Computed values

Task: estimate the r2SCAN+rVV10 result for LiNpI₆ [#162].
Answer: energy above hull 91 meV/atom, cohesive energy 2.87 eV/atom, density 5.29 g/cm³ and formation energy with spin-orbit coupling -0.974 eV/atom

Q: What does r2SCAN+rVV10 shifted to the HSE06 gap give for CeIBr₃ [#12]?
A: The refractive index at long wavelengths is 2.38, the electronic permittivity is 5.68, the refractive index at 589 nm is 2.63, the birefringence at long wavelengths is 0.217, the birefringence at 589 nm is 0.979 and the onset of direct absorption at 1 per μm is 1.66 eV.

Q: What does r²SCAN give for Tm₂Ni₁₂P₇ [#174]?
A: The elastic constant (C11) is 309 GPa, the elastic constant (C12) is 148 GPa, the elastic constant (C13) is 130 GPa, the elastic constant (C33) is 281 GPa and the elastic constant (C44) is 73.8 GPa.

Q: What does r²SCAN give for Ga₃Ge [#194]?
A: The states at the Fermi level is 0.40 per eV per atom.

Q: What does r²SCAN give for ScHf₂B₆ [#191]?
A: The field gradient Vzz (Sc) is 1.42 ×10²¹ V/m², the field gradient's asymmetry (Sc) is 0.00, the quadrupole coupling size (Sc) is 7.57 MHz, the highest NQR line (Sc) is 1.62 MHz, the field gradient Vzz (Hf) is 10.3 ×10²¹ V/m² and the field gradient's asymmetry (Hf) is 0.00.

Task: estimate the r2SCAN+rVV10 result for Tl₂CrPaSe₄ [#10].
Answer: states at Fermi level with spin-orbit coupling 0.32 per eV per atom

Q: What does r²SCAN give for Zr3RhGa5 [P-62m]?
A: The mean Bader basin volume (Zr) is 15.2 Å³, the mean Bader basin volume (Rh) is 20.0 Å³ and the mean Bader basin volume (Ga) is 17.8 Å³.

Task: estimate the r²SCAN result for BaMg₅Zn₂ [#71].
Answer: states at the Fermi level per eV per atom of its element (Ba 5d) 1.07 and states at the Fermi level per eV per atom of its element (Zn 3d) 0.005